Simulation summary

Compound; Symmetry; Method; Result
CaHfAu10; P6/mmm; PET-OMat-S (machine-learned potential); "unit cell volume 246.1 Å³; number of formula units Z 1"
SnSi7; Amm2; PET-MAD-S 1.6 (machine-learned potential); "unit cell volume 349.1 Å³; number of formula units Z 2"
CaAgBi; P63/mmc; r2SCAN meta-GGA; "unit cell volume 164.0 Å³; number of formula units Z 2"
CsRbSrSe2O8; R3m; r2SCAN0+SOC; unit cell volume (hexagonal axes, Z = 3) 658.5 Å³